Calculated properties

According to DFT (PBEsol), rutile RuO₂ ([100]–[001] shear strain: +1.12%) has a D(E) averaged from about 0.2 eV below to about 0.2 eV above EF of 0.585 states/eV per atom, a Drude plasma energy ħω_p averaged over directions of 3.639 eV, a bulk resistivity × MFP, directional mean of 11.70 10⁻¹⁶ Ω m², an energy difference ΔE with respect to the unstrained lattice of 0.462 meV/atom and a shear stress of 1.291 GPa. When unstrained RuO2 (P42/mnm) is measured, the plasma energy is 5.22 eV (Drude term of Drude-Lorentz fit, bulk). At the DFT (PBEsol) level, monoclinic AlB₃Sb₃As (space group Pm) shows a D(E) averaged from about 0.2 eV below to about 0.2 eV above EF of 0.107 states/eV per atom. At the TASK level, TiMoGe (space group Pmm2) shows a D(E) averaged from about 0.2 eV below to about 0.2 eV above EF of 0.409 states/eV per atom. At the DFT-LDA level, WCoPt (space group Imm2) (-1% uniaxial strain along [010]) shows a D(E) averaged from about 0.2 eV below to about 0.2 eV above EF of 0.759 states/eV per atom, a mean Fermi velocity ⟨vF⟩ of 4.056 10⁵ m/s, an energy difference ΔE with respect to the unstrained lattice of 0.881 meV/atom and a σ_uniaxial (tensile > 0) of -2.223 GPa.